- Rb2U2VSe6 in C2/m: r2SCAN+rVV10 magnitude of the V quadrupole coupling constant 2.62 MHz, highest V NQR frequency 0.558 MHz
- MoCo in P4/mmm, biaxial ε_∥ = +2%, (001) plane: DFT (r2SCAN) density of states within about 0.2 eV of the Fermi energy 0.623 states/eV per atom, ⟨v_F⟩ 5.314 10⁵ m/s, strain energy 14.51 meV atom⁻¹, average in-plane stress (tensile positive) 9.024 GPa
- Sc2In3GaN6(100) slab in C2/m, 9.6 Å thin film: hybrid DFT (HSE06) surface electron affinity χ 4.15 eV
- Ag4P2S7 in C2/c, interstitial Ag: r2SCAN with HSE06 band edges (+/-) thermodynamic transition level above the valence band edge 1.75 eV, (+/-) thermodynamic transition level below the conduction band edge 1.15 eV
- ZnMnBr4 in R-3m: r2SCAN+U+rVV10 m*_DOS (electrons) 3.2 mₑ, conduction-band effective DOS at room temperature 1.4e+20 cm⁻³, spacing of the two lowest conduction bands in the spin channel of the CBM 0.00 eV, m_h 2.4 mₑ, density of states effective mass of holes 4.0 mₑ, effective density of states at the valence band edge at room temperature 2e+20 cm⁻³
- KAgNpS3 in Cmcm: r2SCAN shifted to the HSE06 gap calculated onset–gap separation (E_onset − E_gap) 0.07 eV, direct-transition absorption onset at α = 10 × 10⁴ cm⁻¹ 2.32 eV, linear absorption coefficient (direct transitions, 589 nm) 2.2 per μm, ideal PCE at 0.5 μm absorber thickness (direct transitions only) 20.8 %
- UPtIn in P-62m, (10-10) surface, 12.6 Å film: DFT (PBEsol) density of states within about 0.2 eV of the Fermi energy 2.324 states/eV per atom, spin polarisation of the electronic states near the Fermi level 70.31 %, highest spin moment of any atom 2.216 μB
- MgPdSn in Pnma: hybrid DFT (HSE06) calculated electronic band gap 0.00 eV
- SrCaBi4O8 in Cm, biaxial ε_∥ = -1.2%, (100) plane: PET-OMAD-S+D3(BJ) (machine-learned potential) strain energy 1.199 meV atom⁻¹, average in-plane stress (tensile positive) -1.060 GPa
- Pa2AgAl3 in P63/mmc: DFT (r2SCAN) magnitude of the Pa spin magnetic moment with spin-orbit coupling 0.35 μB
- kyawthuite (BiSbO4), (301) facet, terminated by BiSbO4 over BiSbO4: DFT (r2SCAN) energy of filled surface states above the top of the valence band 0.47 eV, azimuthally averaged tensile surface stress -0.3 N/m
- NiPd4Al in Cmmm, neutral Ni vacancy, at the Ni-rich extreme: DFT (r2SCAN) defect formation enthalpy ΔH_f 0.60 eV
- LaNi2Si2N in I4/mmm: DFT (r2SCAN) reflectivity (450 nm) 35 %, reflectivity (550 nm) 33 %, reflectivity (633 nm) 34 %, reflectivity (650 nm) 34 %
- CaNbO2N in Pmc21: hybrid DFT (HSE06) ε_∞ 5.72, index of refraction (n) 2.39, n_max − n_min 0.292, R (below E_g) 0.168, electronic polarizability α_e 9.06 Å³ per formula unit
- ordered Hf0.5Zr2.5In2 in P4/mmm: DFT (r2SCAN) N(E_F) with SOC 0.71 per eV per atom
- α-Al2O3 in R-3c, C on Al's site next to a vacancy of O: DFT (r2SCAN) (remark: C_Al–v_O(-4) can rearrange into a lower defect; C_Al–v_O(-4) may not be converged; C_Al–v_O can rearrange into a lower defect; the host may rearrange around C_Al–v_O(-4)) metastable (3-/4-) thermodynamic transition level above the valence band edge 5.95 eV